Computed values

Within r²SCAN, zircon gadolinium vanadate (at a temperature of 600 K) is found to have a frequency at 50% cumulative lattice thermal conductivity of 63 1/cm and a frequency at 90% cumulative lattice thermal conductivity of 252 1/cm.
Within a dielectric-dependent hybrid + SOC, the β-Ga0.5Al1.5O3/β-Ga0.75Al1.25O3 heterojunction grown on β-Ga0.75Al1.25O3(001) is found to have a conduction band offset ΔEc (positive if lower in β-Ga0.5Al1.5O3) of -0.184 eV, a theoretical bandgap of β-Ga0.5Al1.5O3 of 6.97 eV and a theoretical bandgap of β-Ga0.75Al1.25O3 of 6.70 eV.
LaAuGa2Al (Imm2) was studied in r²SCAN, where its elastic stiffness constant C44 equals 60.3 GPa, its elastic stiffness constant C55 equals 54.6 GPa and its elastic stiffness constant C66 equals 51.1 GPa.
Within r²SCAN, Au3 Mg1 Pd12 (P4/mmm, no. 123) is found to have a magnetisation μ0M of 0.057 T and a spin polarization at the Fermi level of -17 %.
P-type transport in Cd1 Ga1 Sb1 Se1 (R3m, no. 160) was studied in r2SCAN + SOC (remark: The undoped crystal's own electrons and holes change the coefficient by 10 μV/K or more up to 10¹⁸ per cm³ at 600 K and up to 10¹⁸ at 900 K, and the second set's often at heavier doping and lower temperature too. Those values hang on the gap, and on giving electrons and holes the same relaxation time. r2SCAN usually makes a gap too narrow. HSE06 gives these bands a gap of 0.74 eV), where its maximum S²σ/τ at room temperature equals 2.8 ×10¹⁰ W/(m K² s), its maximum S²σ/τ at 600 K equals 9.8 ×10¹⁰ W/(m K² s) and its maximum S²σ/τ at 900 K equals 20 ×10¹⁰ W/(m K² s).
Within HSE, Ba1 Dy2 Mn1 O5 (Pnma, no. 62) (remark: 4f levels left out) is found to have a theoretical minimum direct band gap of 2.88 eV.
Within r2SCAN+rVV10, 3R-MoSe2 (R3m) (+2.4% biaxial strain in the (0001) plane, other dimensions held) is found to have a strain energy per atom of 16.28 meV/atom and an average of the two in-plane principal stresses (tension taken as positive) of 5.036 GPa.
Na16In4SiTe12 (I23) was studied in Meep, on r2SCAN with the gap of HSE06, where its WGP extinction ratio at 248 nm equals 42.1 dB and its TM transmittance of the wire-grid polarizer at 248 nm equals 43 %.
Au2 La1 Si2 Y1 (P-3m1, no. 164) was studied in r²SCAN, where its (ρλ)_max (worst transport axis) equals 59.4 ×10⁻¹⁶ Ω m².
Ga2 Hf1 Pd1 (Cmcm, no. 63) was studied in r²SCAN, where its L* value equals 77, its a* equals 2, its CIELAB b* (+ yellow, − blue) equals 2 and its metric chroma C*ab equals 3.
Within PET-OMat-S (machine-learned potential), Ca2 H4 Pt1 (I4/mmm, no. 139) is found to have a C44 of 25.81 GPa, a Poisson's ratio (Voigt–Reuss–Hill average) of 0.240, a longitudinal sound velocity vl (polycrystalline) of 4.212 km s⁻¹, a polycrystalline shear wave velocity of 2.464 km s⁻¹ and a θD from elastic constants of 351.4 K.
Within optB86b-vdW+SOC, Ca1 In4 Ti2 (I4/mmm, no. 139) is found to have a DOS near EF (about ±0.2 eV) of 0.929 states/eV per atom.